Calculated properties

compound	symmetry	system	method	result	lab value
rock-salt YS	Fm-3m	+1% uniaxial strain along [110]	r2SCAN meta-GGA	calculated electronic band gap 0.00 eV	unstrained YS (Fm-3m): band gap = 0 eV (a metal, no gap)
Pd7Be	R32	-	r2SCAN meta-GGA	average volume per atom 14.2 Å3/atom	-
magnesium carbodiimide	R-3m, no. 166	-	r2SCAN meta-GGA	high-frequency dielectric constant ε_∞ 3.21; minimum optical phonon frequency at q = 0 260 cm^-1; highest Γ-point phonon frequency including LO–TO splitting 2284 cm^-1; Pekar factor 1/ε_∞ − 1/ε_0 0.1879	-
Cu2CrO5	I4_1/a, no. 88	-	r2SCAN meta-GGA	E_f -1.22 eV/atom	-
YHf4Ga4As	Pmmn	-	r2SCAN meta-GGA	ρ 9.76 g/cm^3; cohesive energy per atom 5.19 eV/atom; N(E_F) 0.365 per eV per atom	-
LaTh2O4N	R3m	-	r2SCAN meta-GGA	ρ 9.02 g/cm^3; energy relative to competing phases 23 meV/atom; cohesive energy per atom 7.48 eV/atom	-
L12 HfRh3	-	-	DFT (PBEsol)	electronic density of states near the Fermi level (within about 0.2 eV) 0.864 states/eV per atom; ⟨v_F⟩ 4.361 10⁵ m/s; Drude ħω_p (rms average over x, y and z) 6.083 eV; direction-averaged resistivity scaling figure of merit (ρ_0λ) 7.062 10⁻¹⁶ Ω m²	-
KCdP	P4/nmm, no. 129	-	mBJ	conduction-band effective mass 0.33 mₑ	-